Simulation summary

Crystal, Symmetry, System, Theory, Remark, Result
orthorhombic strontium hexafluorozirconate, No. 67, "point defect O(F), on the 8m position with fractional coordinates 0, 0.08, 0.15", hybrid DFT (HSE06), -, (+2/+3) defect level above the top of the valence band 0.46 eV; (+2/+3) defect level below the bottom of the conduction band 8.26 eV; (+1/+2) defect level above the top of the valence band 1.52 eV; (+1/+2) defect level below the bottom of the conduction band 7.20 eV; (0/+1) defect level above the top of the valence band 2.10 eV; (0/+1) defect level below the bottom of the conduction band 6.62 eV
rhombohedral Li₂TaNbO₆, No. 146, point defect Li(Ta), r2SCAN with HSE06 band edges, further charges may be stable, (0/+1) defect level above the top of the valence band 1.74 eV; (0/+1) defect level below the bottom of the conduction band 3.37 eV; (-4/0) defect level above the top of the valence band 1.99 eV; (-4/0) defect level below the bottom of the conduction band 3.11 eV
HZO, No. 7, "Mg(Hf)–Ti(Hf) complex, chemically ordered alloy", hybrid DFT (HSE06), the host may rearrange around Mg_Hf–Ti_Hf(+1), (0/+1) defect level above the top of the valence band 0.78 eV; (0/+1) defect level below the bottom of the conduction band 4.81 eV
monoclinic AgIn(SO₄)₂, No. 12, point defect Sn(In), hybrid DFT (HSE06), -, (-1/+1) defect level above the top of the valence band 2.49 eV; (-1/+1) defect level below the bottom of the conduction band 1.82 eV
BeCN2, I-4m2, interstitial Be, DD-RSH-CAM, -, (0/+2) defect level above the top of the valence band 2.35 eV; (0/+2) defect level below the bottom of the conduction band 4.12 eV
MgZnSe2, Pna21, interstitial Se, hybrid DFT (HSE06), -, (+1/+2) defect level above the top of the valence band 0.23 eV; (+1/+2) defect level below the bottom of the conduction band 2.89 eV; (0/+1) defect level above the top of the valence band 0.54 eV; (0/+1) defect level below the bottom of the conduction band 2.59 eV; (-2/0) defect level above the top of the valence band 2.74 eV; (-2/0) defect level below the bottom of the conduction band 0.39 eV
alpha-Al2O3, R-3c, F on O's site next to a vacancy of O, PBE0, -, (+2/+3) defect level above the top of the valence band 3.61 eV; (+1/+2) defect level above the top of the valence band 3.99 eV; (0/+1) defect level above the top of the valence band 7.09 eV; (-1/0) defect level above the top of the valence band 7.46 eV
Mg2CdSeS2, Cmc21, S vacancy, DD-RSH-CAM, further charges may be stable, (0/+2) defect level above the top of the valence band 2.42 eV; (0/+2) defect level below the bottom of the conduction band 1.86 eV
Sr5V3O12F, P63/m, "Gd on Sr's site, site 6h at 0.01 0.25 0.25", r2SCAN with HSE06 band edges, further charges may be stable; 4f levels left out, (0/+1) defect level above the top of the valence band 4.58 eV
monoclinic Tl₃BSe₃, No. 11, "point defect Se(Tl), 4f position, fractional coordinates 0.27, 0.56, 0.67", hybrid DFT (HSE06), further charges may be stable, (0/+1) defect level above the top of the valence band 1.23 eV; (0/+1) defect level below the bottom of the conduction band 0.00 eV
Sb2S3, P-1, "Cl on S's site, site 2i at 0.06 0.09 0.38", hybrid DFT (HSE06), further charges may be stable, (-1/+1) defect level above the top of the valence band 1.59 eV; (-1/+1) defect level below the bottom of the conduction band 0.85 eV
cubic magnesium nitride, No. 206, point defect Sc(Mg), hybrid DFT (HSE06), further charges may be stable, (0/+1) defect level above the top of the valence band 2.72 eV; (0/+1) defect level below the bottom of the conduction band 0.03 eV
monoclinic rubidium hydrogen sulfate, No. 7, point defect Liᵢ, hybrid DFT (HSE06), further charges may be stable, (0/+1) defect level above the top of the valence band 6.13 eV; (0/+1) defect level below the bottom of the conduction band 1.24 eV
monoclinic Ca₄GeN₄, No. 14, point defect Geᵢ, hybrid DFT (HSE06), -, (0/+2) defect level above the top of the valence band 1.58 eV; (0/+2) defect level below the bottom of the conduction band 0.87 eV; (-1/0) defect level above the top of the valence band 1.92 eV; (-1/0) defect level below the bottom of the conduction band 0.54 eV; (-2/-1) defect level above the top of the valence band 2.34 eV; (-2/-1) defect level below the bottom of the conduction band 0.11 eV
4H-SiC, P63mc, "Mo on Si's site, site 2a at 0 0 0", hybrid DFT (HSE06), -, (+1/+2) defect level above the top of the valence band 0.57 eV; (+1/+2) defect level below the bottom of the conduction band 2.58 eV; (0/+1) defect level above the top of the valence band 1.20 eV; (0/+1) defect level below the bottom of the conduction band 1.94 eV
monoclinic Ti₂RhIrAs₂, No. 6, "point defect V(Ti), on the 1a site, fractional coordinates 0, 0, 0", r2SCAN with HSE06 band edges, -, (-4/-3) defect level above the top of the valence band 0.84 eV; (-4/-3) defect level below the bottom of the conduction band 0.88 eV
orthorhombic GeAsSe, No. 52, point defect F(Se), r2SCAN+rVV10 with HSE06 band edges, -, (0/+1) defect level above the top of the valence band 1.16 eV; (0/+1) defect level below the bottom of the conduction band 1.11 eV; (-1/0) defect level above the top of the valence band 1.20 eV; (-1/0) defect level below the bottom of the conduction band 1.07 eV
diamond (carbon), -, N(C)–P(C) complex, hybrid DFT (HSE06), -, (+1/+2) defect level above the top of the valence band 2.06 eV; (+1/+2) defect level below the bottom of the conduction band 3.24 eV; (0/+1) defect level above the top of the valence band 2.99 eV; (0/+1) defect level below the bottom of the conduction band 2.31 eV
orthorhombic Sr₃In₂P₄, No. 58, point defect V(In), hybrid DFT (HSE06), -, (+1/+2) defect level above the top of the valence band 0.12 eV; (+1/+2) defect level below the bottom of the conduction band 1.21 eV
monoclinic Zn₂TeS, No. 8, "point defect Li(Zn), on the 2a site, fractional coordinates 0.74, 0, 0.2", DD-RSH-CAM, -, (-1/0) defect level above the top of the valence band 0.05 eV; (-1/0) defect level below the bottom of the conduction band 2.49 eV
trigonal AlGeP, No. 156, "point defect Si(P), crystallographic site 1c: x/a = 2/3, y/b = 1/3, z/c = 0.41", hybrid DFT (HSE06), -, (-1/0) defect level above the top of the valence band 0.04 eV; (-1/0) defect level below the bottom of the conduction band 1.25 eV
rhombohedral Y₆SeO₁₂, No. 148, "point defect Cl(O), 18f lattice site located at 0.04, 0.18, 0.89", hybrid DFT (HSE06), -, (-1/+1) defect level above the top of the valence band 2.23 eV; (-1/+1) defect level below the bottom of the conduction band 1.69 eV
β-silicon nitride, -, P(Si)–Ti(Si) complex, DFT (r2SCAN), -, (0/+1) defect level above the top of the valence band 2.45 eV; (-2/0) defect level above the top of the valence band 3.72 eV
monoclinic AuInS, No. 14, point defect S(In), hybrid DFT (HSE06), further charges may be stable, (-1/+1) defect level above the top of the valence band 0.77 eV; (-1/+1) defect level below the bottom of the conduction band 0.61 eV; (-3/-1) defect level above the top of the valence band 1.35 eV; (-3/-1) defect level below the bottom of the conduction band 0.03 eV